Simulation summary

## AlB2PAs2 (Imm2)
TASK results
hole effective mass (harmonic mean over directions): 0.246 m0

## cubic MgAg(100)/tetragonal ZnP2(001)
r2SCAN+rVV10 results
shortest interatomic distance across the interface: 2.48 Å
dipole-induced potential shift at the interface: -0.0303 eV

## Sr10MgRu4O20 (I4/m, no. 87)
r²SCAN results
nearest-neighbour bond length d(Ru–O): 1.87 Å
nearest-neighbour bond length d(Mg–O): 2.00 Å
nearest-neighbour bond length d(Sr–O): 2.39 Å

## La2Rh6B (Fm-3m, no. 225)
r²SCAN results
mean net atomic charge of La from Bader analysis: 1.41 e
mean net atomic charge of Rh from Bader analysis: -0.47 e
mean net atomic charge of B from Bader analysis: 0.03 e